Simulation summary

Compound	Symmetry	System	Theory	Remark	Result
alpha-SrGeP2O8	-	-	r²SCAN shifted to the HSE06 gap	-	energy at which direct absorption first reaches 1 per micrometre 7.11 eV; theoretical blueshift of the absorption onset from the bandgap 0.61 eV; energy at which direct absorption first reaches 10 per micrometre 7.72 eV; α at 589 nm (direct transitions only) 0.00 per μm; ideal solar conversion efficiency of a 0.5 micron thick PV cell without phonon-assisted absorption 0.0 %
ordered Ni3Sn0.5Si0.5	P4/mmm	-	DFT (r2SCAN)	metallic, and in good metals electrons carry most of the heat	B/G 2.21; longitudinal sound velocity vL 6.08 km s⁻¹; transverse wave speed cT 3.23 km s⁻¹; average sound velocity 3.61 km s⁻¹; Debye temperature θD 477 K; glass limit of κ_lat 1.4 W/m·K
Na2Ca2F7	P-4m2	-	DFT (r2SCAN)	-	electron mass m* in the basal (ab) plane 30 m_0; electron effective mass along the c axis 0.59 m_0
Pt2O3F2	P-1	-	DFT (r2SCAN)	-	B/G 2.54; longitudinal sound velocity vL 4.53 km s⁻¹; transverse wave speed cT 2.30 km s⁻¹; average sound velocity 2.58 km s⁻¹; Debye temperature θD 342 K; glass limit of κ_lat 1.0 W/m·K
ordered Al2CSe0.5S0.5	I-4	-	DFT (r2SCAN)	-	enthalpy of formation -0.6 eV per atom
AuIrNi2	P4/mmm	-	DFT (r2SCAN)	-	Fermi-level density of states g(EF) in the presence of SOC 0.95 per eV per atom
IrLaGe3	I4mm	-	HSE06+SOC	-	a-axis electrical conductivity per relaxation time σ/τ of the undoped material at 300 K 280 ×10¹⁸ per Ω m s; a-axis electrical conductivity per relaxation time σ/τ of the undoped material at 600 K 280 ×10¹⁸ per Ω m s; a-axis electrical conductivity per relaxation time σ/τ of the undoped material at 900 K 280 ×10¹⁸ per Ω m s; intrinsic electrical conductivity in the c direction divided by the relaxation time at 300 K 340 ×10¹⁸ per Ω m s; intrinsic electrical conductivity in the c direction divided by the relaxation time at 600 K 340 ×10¹⁸ per Ω m s; intrinsic electrical conductivity in the c direction divided by the relaxation time at 900 K 340 ×10¹⁸ per Ω m s
AuRhLa	P2_1/c	-	DFT (r2SCAN)	-	Drude plasma energy ħΩ_p 2.43 eV; √⟨v_F²⟩ 3.47 ×10⁵ m/s; product of electrical resistivity ρ and carrier mean free path λ 31.1 ×10⁻¹⁶ Ω m²; smallest intraband plasma frequency 2.00 eV; maximum Drude plasma frequency 2.76 eV; resistivity–mean free path product along the best axis 24.7 ×10⁻¹⁶ Ω m²
CrP2O7	P2_1	temperature: 300	hybrid DFT (HSE06)	without scattering by spins	κph at 300 K along the most thermally conductive direction, from the BTE at the HSE06 level 6.31 W/m·K; HSE06-BTE average κ_lat at 300 K with no isotope scattering 4.70 W/m·K; lattice contribution to the a-axis thermal conductivity at 300 K (HSE06 + BTE) 6.26 W/m·K; HSE06-BTE κl ∥ b at 300 K 4.17 W/m·K; component of the lattice thermal conductivity tensor along c at 300 K (DFT-HSE06, BTE) 4.02 W/m·K
SnHgSe	Cmme	-	SCAN+rVV10	-	density of states within about 0.2 eV of the Fermi energy 0.117 states/eV per atom
LaVSe3	Pnma	-	DFT (r2SCAN)	-	elastic modulus c11 116 GPa; elastic modulus c12 48.1 GPa; elastic modulus c13 56.1 GPa; elastic modulus c22 138 GPa; elastic modulus c23 44.1 GPa; elastic modulus c33 135 GPa
Sn4AuPt3Y2	P-4m2	-	DFT (r2SCAN)	-	tin 5s occupation number per atom 1.4; centroid of the occupied Sn 5s PDOS (EF = 0) -8.25 eV; tin 5p occupation number per atom 2.9; centroid of the occupied Sn 5p PDOS (EF = 0) -3.72 eV
TaMg2N3	C2/m	-	DFT (r2SCAN)	-	dE_g/dP -6.8 meV/GPa; theoretical band-gap deformation potential dE_g/d ln V 1.35 eV; theoretical change in the smallest direct energy gap per unit volumetric strain 0.60 eV; incompressibility K 199 GPa
PbNiK2O4	P2/m	-	DFT (r2SCAN)	-	theoretical density 6.070 g cm⁻³; average nearest-neighbor distance ⟨dNN⟩ 2.264 Å; cell parameter a 5.559 Å; lattice constant b 3.326 Å; c lattice constant 6.308 Å; β (conventional cell) 106.8 deg
Pb2KC2O6F	P6_3/mmc	2D slab, 1L	r²SCAN+D3(BJ)	-	cleaving energy 0.6 J/m^2
Sb2Se3	C2/m	Sb_{Se} center, Wyckoff position 4i (0.47, 0, 0.71), at the chemical potential limit that most favours the defect	r²SCAN+rVV10 with HSE06 band edges	-	defect formation energy ΔHD,q (q = 0, EF = EV) 0.93 eV; defect formation energy ΔHD,q (q = -1, EF = EV) 0.93 eV
C13H10BrN3	P2_1	-	r²SCAN+SOC	-	band gap Eg including spin-orbit coupling (r2SCAN) 2.54 eV
Co3FeY2	P6_3/mmc	(10-10) surface, 8.8 Å thick	optPBE-vdW	-	electron work function 3.1 eV
ordered GeSe0.5S0.25Te0.25	Cmmm	-	rSCAN	-	theoretical energy band gap 0.0 eV
Cd3SiO5	P4/nmm	-	r²SCAN shifted to the HSE06 gap	-	long-wavelength refractive index 1.93; high-frequency relative permittivity 3.73; refractive index at 589 nm 1.99; static electronic birefringence 0.010; birefringence at a wavelength of 589 nm 0.012; energy at which direct absorption first reaches 1 per micrometre 3.41 eV
Ge3As2O9	P6_3/m	-	the Bethe-Salpeter equation for an X-ray absorption spectrum (on r²SCAN's bands)	at one of O's 2 sites	BSE absorption cross-section at the first O K-edge peak 2.15 Mb
Pt2Ni8Sb	C2/m	-	DFT (r2SCAN)	-	mean atomic volume 12 Å³ per atom
V2W10O33	P-1	-	hybrid DFT (HSE06)	-	theoretical density 6.68 g cm⁻³; energy relative to the most stable decomposition products 52 meV per atom
ordered PbZn1.5Cd0.5O3	C2	-	SevenNet-l3i5 (machine-learned potential)	-	enthalpy of formation -1.1 eV per atom
TcLi2CsBr8	P-1	-	r²SCAN+rVV10	-	enthalpy of formation -1.1 eV per atom
Ga4GeSb2Te	I-42m	conduction-band electrons	HSE06+SOC	-	maximum power factor divided by relaxation time at 300 K 8.0 ×10¹⁰ W/(m K² s); maximum power factor divided by relaxation time at 600 K 32 ×10¹⁰ W/(m K² s); maximum power factor divided by relaxation time at 900 K 67 ×10¹⁰ W/(m K² s)
BeCdSSe	P-4m2	-	r²SCAN+D4	-	relative permittivity εr (electronic contribution, averaged over directions) 5.752; directionally averaged long-wavelength refractive index 2.398; signed birefringence (nε − nω) 0.075
rock-salt LaTe	-	-	r²SCAN+D4	-	orientation-averaged shear modulus G 23.7 GPa; orientation-averaged Young's modulus 62.9 GPa; ν_iso 0.324; C11 151 GPa; C12 14.1 GPa; C13 14.1 GPa
TiV3C2	P3m1	-	DFT (PBEsol)	-	frequency of the lowest Γ-point optical mode (negative values denote imaginary frequencies) -49.40 cm⁻¹
CdBi2S4	C2/m	-	DFT (PBEsol)	-	mean atomic volume 24 Å³ per atom
NH4Ge3O8B	P-1	conduction-band electrons	HSE06+SOC	-	maximum power factor divided by relaxation time at 300 K 2.9 ×10¹⁰ W/(m K² s); maximum power factor divided by relaxation time at 600 K 7.9 ×10¹⁰ W/(m K² s); maximum power factor divided by relaxation time at 900 K 14 ×10¹⁰ W/(m K² s)
CaF	P4/nmm	-	r²SCAN+rVV10	-	shear elastic modulus 22.2 GPa; modulus of elasticity in tension 56.4 GPa; Poisson's ratio 0.27; theoretical density 2.30 g cm⁻³; incompressibility K 41.6 GPa; Ranganathan–Ostoja-Starzewski anisotropy index 0.42